Computed values

When ordered AlSb0.25As0.75 [P-43m] is calculated with r2SCAN and r2SCAN+rVV10 (remark: signs depend on the cell's orientation), the electronic EO coefficient r41^el is 1.62 pm/V.